Calculated properties

Compound	Symmetry	System	Functional	WF [eV]
La₂Ag₃Ga(010) surface	Pmm2	top layer LaAg₂, then LaAgGa	DFT (r2SCAN)	3.48
ZrTiSn(100) surface	I4/mmm	7.9 Å film	GAM	3.92